DFT results

## Ir2Ga (C2/m)
r2SCAN results
imaginary dielectric function ε_2 (interband only) at 3 eV: 18
imaginary dielectric function ε_2 (interband only) at 5 eV: 9.8

## hübnerite (MnWO4), (110) surface, terminated by O over O, from the bulk band edges
r2SCAN+U results
surface ionization potential: 7.3 eV

## Y2Pd3PtGe4 (P-4m2)
r2SCAN results
number of electrons in occupied 4d states per Y atom: 2.0
yttrium 4d band centre (filled states only, Fermi level at zero): -2.54 eV
number of electrons in occupied 4d states per Pd atom: 9.2
palladium 4d band centre (filled states only, Fermi level at zero): -3.95 eV
number of electrons in occupied 5d states per Pt atom: 9.0
platinum 5d band centre (filled states only, Fermi level at zero): -3.87 eV

## LaBi2O4I (P4/mmm)
HSE06 results
calculated energy band gap: 2.0 eV

## Sc2ZrN3 (P2/m)
r2SCAN+rVV10 results
compression modulus: 237 GPa

## ordered In0.125Ga0.875As (F-43m)
r2SCAN results
α_V/3 at room temperature: 6.6 ×10⁻⁶ K⁻¹
mean coefficient of linear thermal expansion from 300 to 1000 K: 7.1 ×10⁻⁶ K⁻¹
fully quasi-harmonic thermal expansion coefficient at room temperature: 6.7 ×10⁻⁶ K⁻¹
Grüneisen parameter γ at room temperature: 0.82
thermal pressure coefficient at room temperature: 1.4 MPa/K
zero-point volume expansion: 0.37 % of volume

## Ba2Ti3Nb4O18 (P21/c)
r2SCAN results
conduction-band effective mass 14° off the bc-plane normal: 1.1 m0
effective mass of electrons along the crystallographic b axis: 2.0 m0
effective electron mass at 14° to the c direction: 2.3 m0

## C19H17NaO19Zn3 (P1)
r2SCAN+rVV10 results
first-neighbor distance r(H–O): 0.97 Å
first-neighbor distance r(H–C): 1.08 Å
first-neighbor distance r(C–O): 1.24 Å
first-neighbor distance r(C–C): 1.39 Å
first-neighbor distance r(Zn–O): 1.95 Å
first-neighbor distance r(Na–O): 2.31 Å

## non-crystalline Se58.8Te25.2Sb9Ga7
r2SCAN+D3 results
remark: a learned potential made the glass
ΔE_form: -0.077 eV/atom

## CuGaO2 (Pm)
r2SCAN results
spin polarization near the Fermi level: -20.88 %
largest single-site spin moment (m_max): 0.126 μ_B

## NiAs-type TiAs (P63/mmc), neutral V(Ti), Ti-rich
r2SCAN results
energy of formation: 2.4 eV

## A15 Nb3Si
AM05 results
near-Fermi-level density of states (DOS, window half-width ≈ 0.2 eV): 1.349 states/eV per atom

## MnRuIrGa (F-43m)
r2SCAN results
G: 123 GPa
modulus of elasticity in tension: 314 GPa
Poisson coefficient: 0.28
density: 12.8 g cm⁻³
hydrostatic bulk modulus: 232 GPa
elastic anisotropy index Aᵁ: 0.36

## Co2AgTe (P-3m1)
r2SCAN results
heat of formation: 0.2 eV/atom

## Cu3Nb2O8 (P-1)
r2SCAN results
C45: -7.2 GPa
C46: 5.6 GPa
C56: -4.3 GPa

## Er2RuIr(114) (P4/mmm)
r2SCAN results
E_surf: 2.0 J/m2

## Ra2ZrSnO6 (Fm-3m)
r2SCAN results
electron density-of-states effective mass: 0.95 m0
effective density of states in the conduction band at room temperature: 2.3e+19 per cm³
spacing of the two lowest CBs: 0.69 eV
effective hole mass: 2.3 m0
m_h* (DOS): 9.7 m0
effective density of states in the valence band at room temperature: 7.6e+20 per cm³

## Ti3VC4 (Cmmm)
r2SCAN results
a-axis CTE at room temperature: 6.6 ×10⁻⁶ K⁻¹
axial thermal expansivity (1/b)(db/dT) at room temperature: 7.4 ×10⁻⁶ K⁻¹
α_c(300 K): 6.4 ×10⁻⁶ K⁻¹

## amorphous Sb45Te55
r2SCAN+rVV10 results
remark: a learned potential made the glass
density: 5.88 g cm⁻³

## hexagonal NiSb(10-10)/monoclinic HfO2(10-1) junction, fit 2
r2SCAN+rVV10 results
minimum interfacial distance: 2.06 Å
interface dipole: 0.561 eV

## ZrMo2S8 (P-3m1)
HSE06+D3(BJ) results
mean atomic volume: 24 Å³/atom

## Al4P2AsSb (Pmm2), under 2 GPa
rSCAN results
calculated energy band gap: 0.8 eV

## Y4GaS3 (I4/mmm)
r2SCAN results
ρλ along the worst axis: 34.1 ×10⁻¹⁶ Ω m²

## C10H10N5O6V (P-1)
r2SCAN+rVV10 results
E_hull: 200 meV/atom
cohesive energy per atom: 5.10 eV/atom
density: 1.76 g cm⁻³